Calculated properties

[DFT-PBEsol] ScInAl2N4 (R-3m): volume of the unit cell (hexagonal axes) = 242.2 Å³, number of formula units Z = 3, volume per atom = 10.09 Å³
[DFT-r2SCAN] Y5Zn2In (I4/mcm): volume of the unit cell = 854.4 Å³, number of formula units Z = 4, volume per atom = 26.70 Å³
[DFT-PBEsol] V2CGe (P6_3/mmc): volume of the unit cell = 92.95 Å³, number of formula units Z = 2
[DFT-r2SCAN] ScRhH3 (Imma): volume of the unit cell = 174.0 Å³, number of formula units Z = 4
[LAK] ZrIrSn (P-62c): volume of the unit cell (Z = 6) = 357.5 Å³
[DFT-PBEsol] Sc3AsSe2 (C2/m): volume of the unit cell (24 atoms) = 474.0 Å³
[DFT-PBEsol] In2AlN3 (I-4m2): volume of the unit cell = 163.3 Å³, number of formula units Z = 2
[DFT (LDA)] Hf2NiSn3 (R-3m): volume of the unit cell (hexagonal axes, Z = 3) = 343.7 Å³
[DFT-r2SCAN] CsRb4F5 (C2/m): volume of the unit cell (40 atoms) = 1025 Å³
[DFT-PBE] HfZr2TiO8 (I-42m): volume of the unit cell = 269.4 Å³, number of formula units Z = 2, volume per atom = 11.23 Å³
[r2SCAN+rVV10] TlInTeO6 (P-42_1m): volume of the unit cell (54 atoms) = 689.0 Å³
[DFT-PBE] CdMgMoWO8 (P2): volume of the unit cell = 145.1 Å³, number of atoms in the cell = 12
[DFT-r2SCAN] NaNH2 (sodium azanide) (I-4): volume of the unit cell (Z = 8) = 391.4 Å³
[DFT-r2SCAN] Ag6TlTe2 (P4/mmm): volume of the unit cell (9 atoms) = 215.0 Å³
[PET-MAD-S 1.6 (machine-learned potential)] Ga4AlN2As3 (R3m): volume of the unit cell (hexagonal axes, Z = 3) = 537.3 Å³, volume per atom = 17.91 Å³
[DFT-HSE06] Ca2Cu6Pt7AuO24 (P-1): volume of the unit cell (40 atoms) = 420.0 Å³, volume per atom = 10.50 Å³